{"compound": "Pr4Mn2As5", "space_group": "P-3m1", "method": "r2SCAN meta-GGA", "shear modulus μ [GPa]": 47.7, "elastic modulus [GPa]": 118, "Poisson ratio": 0.23, "crystal density [g cm⁻³]": 6.24, "bulk modulus −V(∂P/∂V) [GPa]": 73.0, "universal anisotropy index A^U": 0.53}
{"compound": "titanium nitride (001)/ThH2-type diplatinum silicide (100)", "method": "r²SCAN+rVV10", "ideal work of separation (W_sep) [J/m^2]": 1.97, "W_ad (capped at 2γ_metal) [J/m^2]": 1.97, "equilibrium contact angle [°]": 84, "interface spacing [Å]": 2.07}
{"compound": "LaAuCu4", "space_group": "F-43m", "method": "DFT (PBEsol)", "crystal density [g cm⁻³]": 10.62, "mean nearest-neighbour (NN) spacing [Å]": 2.658, "length of lattice vector a [Å]": 7.173, "⟨d_NN⟩ (La site, 16-fold coordination) [Å]": 3.010}
{"compound": "Y3CuSnSe7", "space_group": "P6_3", "method": "r2SCAN meta-GGA", "energy separation between the two highest valence bands [eV]": 0.00}